First-principles data

ΔSCF with PBEsol run on Ce-doped {Ca9Lu2Y1}[Mg3Sc3Al2](Si12)O48 finished: luminescence photon energy ħω_em = 2.323 eV